CrRbCs2H6 (Fm-3m)
functional: r2SCAN
volume: 18.6 Å³ per atom

InAsTe3 (R3m)
functional: r2SCAN
energy of formation: -0.17 eV per atom

SrP4 (P21/c)
functional: HLE16
mean electron mass: 1.24 electron masses

Zn4TeSe3 (P3m1)
functional: HSE06 with spin-orbit coupling
calculated band gap: 1.24 eV

BiY3O7 (P-1), Y antisite on the Bi site (YBi), site 1b at 0 0 0.5
functional: r²SCAN with HSE06 band edges
remark: further charges may be stable
transition level above valence band (-1/-2): 1.07 eV
transition level below conduction band (-1/-2): 1.98 eV

RhCoSb2 (P-3m1)
functional: r2SCAN
remark: metallic, and in good metals electrons carry most of the heat
bulk over shear modulus: 1.88
longitudinal sound speed: 4.79 km/s
transverse sound speed: 2.67 km/s
mean sound speed: 2.97 km/s
Debye temperature: 339 K
minimum lattice thermal conductivity: 0.82 W/(m K)

PaAgCl6 (C2/m)
functional: r²SCAN+rVV10
layer electron affinity: 5.41 eV
layer thickness between outermost nuclei: 3.70 Å
layer spacing in the crystal: 5.51 Å
shortest contact between layers: 3.67 Å

PuLiNa2Br6 (R3)
functional: r²SCAN+U
energy above hull: 18 meV/atom
density: 4.28 g/cm³